DFT results

PBE predicts that TaNb4P5 [C2/m] has a conventional cell volume of 328.3 Å³ and a number of formula units Z of 2.